{"formula": "Al2Co2Ni2CuAg", "sg": "Cmmm", "xc": "PBEsol+DMFT", "γ [mJ/(mol K²)]": 36.136}
{"formula": "amorphous Nb50Zr50 oxide", "xc": "r2SCAN+rVV10", "remark": "a learned potential made the glass", "phonon contribution to the entropy at 300 K [k_B per atom]": 2.27, "zero-point vibrational energy [meV atom⁻¹]": 70.7}
{"formula": "Mo4Fe25", "sg": "No. 217", "xc": "r²SCAN", "E_hull [meV atom⁻¹]": 137, "cohesive energy [eV/atom]": 4.66, "N(EF) [per eV per atom]": 0.97, "γ_band [mJ/(mol K²)]": 66.4, "ρ_calc [g cm⁻³]": 8.25}
{"formula": "Cr2Ru3Ir3", "sg": "No. 6", "xc": "r²SCAN", "E_hull [meV atom⁻¹]": 17, "cohesive energy [eV/atom]": 6.04, "N(EF) [per eV per atom]": 0.71, "γ_band [mJ/(mol K²)]": 13.36, "ρ_calc [g cm⁻³]": 15.02, "ΔHf (incl. SOC) [eV/atom]": -0.142}
{"formula": "Cs2SrNpO6", "sg": "No. 225", "xc": "r²SCAN", "E_hull [meV atom⁻¹]": 95, "cohesive energy [eV/atom]": 4.90, "N(EF) [per eV per atom]": 1.06, "γ_band [mJ/(mol K²)]": 25.1, "ρ_calc [g cm⁻³]": 6.17, "ΔHf (incl. SOC) [eV/atom]": -2.515}
{"formula": "TiV5Au2", "sg": "No. 115", "xc": "r²SCAN", "E_hull [meV atom⁻¹]": 15, "cohesive energy [eV/atom]": 4.54, "N(EF) [per eV per atom]": 0.91, "γ_band [mJ/(mol K²)]": 17.04, "ρ_calc [g cm⁻³]": 9.72, "ΔHf (incl. SOC) [eV/atom]": -0.212}
{"formula": "La6Ru2Zn", "sg": "C2/m", "xc": "r²SCAN", "E_hull [meV atom⁻¹]": 87, "cohesive energy [eV/atom]": 4.40, "N(EF) [per eV per atom]": 0.89, "γ_band [mJ/(mol K²)]": 18.81, "ρ_calc [g cm⁻³]": 6.91}
{"formula": "RuPt2Al4", "sg": "No. 166", "xc": "PBEsol+DMFT", "γ [mJ/(mol K²)]": 4.564}